{"formula": "hexagonal ordered Hf0.25Ti0.75N", "sg": "No. 187", "xc": "DFT (LDA)", "ΔE_f [eV per atom]": -2.06}
{"formula": "tetragonal strontium fluoride (SrF2)", "sg": "No. 129", "xc": "DFT (r2SCAN)", "ΔE_f [eV per atom]": -4.17, "experiment": "SrF2 (cubic, Fm-3m): formation enthalpy -1217.1 kJ/mol (298 K)"}
{"formula": "Mg6PdCu2", "sg": "I4/mmm", "xc": "DFT (r2SCAN)", "ΔE_f [eV per atom]": -0.20}
{"formula": "rhombohedral lithium beryllium molybdenum oxide (LiBe2MoO4)", "sg": "No. 166", "xc": "r2SCAN+U", "ΔE_f [eV per atom]": -2.32}
{"formula": "ilmenite-type LiAsO3", "sg": "R-3", "xc": "r2SCAN+rVV10", "ΔE_f [eV per atom]": -1.77}
{"formula": "monoclinic GeNi3PdSi3", "sg": "No. 6", "xc": "DFT-PBEsol", "ΔE_f [eV per atom]": -0.51}
{"formula": "trigonal As2Mg5Sb2Sr", "sg": "No. 164", "xc": "r2SCAN+rVV10", "ΔE_f [eV per atom]": -0.82}
{"formula": "MnBrCl", "sg": "Pmn21", "xc": "r2SCAN+U", "ΔE_f [eV per atom]": -1.42}
{"formula": "triclinic P2PoRa2S5", "sg": "No. 1", "xc": "r2SCAN+D4", "ΔE_f [eV per atom]": -1.22}
{"formula": "orthorhombic lithium yttrium telluride (LiYTe2)", "sg": "No. 62", "xc": "DFT (r2SCAN)", "ΔE_f [eV per atom]": -1.52}
{"formula": "Li2CN2", "sg": "I4/mmm", "xc": "rev-vdW-DF2", "ΔE_f [eV per atom]": -0.75}
{"formula": "tetragonal Pt3Au2Ga6Al4 intermetallic", "sg": "No. 139", "xc": "DFT (r2SCAN)", "ΔE_f [eV per atom]": -0.61}
{"formula": "tetragonal CN2Ti2V", "sg": "No. 107", "xc": "DFT (LDA)", "remark": "doubtful: it includes the strain energy of another functional's geometry", "ΔE_f [eV per atom]": -1.74}
{"formula": "trigonal titanium tin oxide (TiSnO)", "sg": "No. 156", "xc": "DFT-PBEsol", "ΔE_f [eV per atom]": -1.55}
{"formula": "CsCl-type AgCl", "xc": "r2SCAN+rVV10", "ΔE_f [eV per atom]": -0.57, "experiment": "AgCl (Fm-3m): formation enthalpy -0.65764 eV/atom (298 K)"}
{"formula": "rhombohedral thallium nickel manganese oxide (Tl2NiMnO6)", "sg": "No. 148", "xc": "r2SCAN+U", "ΔE_f [eV per atom]": -1.22}
{"formula": "rhombohedral rubidium barium iodide (RbBaI3)", "sg": "No. 148", "xc": "r2SCAN+rVV10", "ΔE_f [eV per atom]": -1.88}
{"formula": "hexagonal thallium scandium selenide (TlScSe2)", "sg": "No. 194", "xc": "DFT (r2SCAN)", "ΔE_f [eV per atom]": -1.43}
{"formula": "ZrGeH", "sg": "Cmcm", "xc": "DFT (r2SCAN)", "ΔE_f [eV per atom]": -0.47}
{"formula": "C15 Be2Ta", "xc": "DFT-PBEsol", "ΔE_f [eV per atom]": -0.19}
{"formula": "orthorhombic sodium tantalum selenide (Na2Ta3Se9)", "sg": "No. 44", "xc": "DFT (r2SCAN)", "ΔE_f [eV per atom]": -0.90}
{"formula": "tetragonal BaZnSn3 intermetallic", "sg": "No. 107", "xc": "DFT (r2SCAN)", "ΔE_f [eV per atom]": -0.40}
{"formula": "hexagonal YAgSn intermetallic", "sg": "No. 189", "xc": "DFT-PBE", "ΔE_f [eV per atom]": -0.61}
{"formula": "KBaAlF6", "sg": "P63mc", "xc": "DFT (r2SCAN)", "ΔE_f [eV per atom]": -3.86}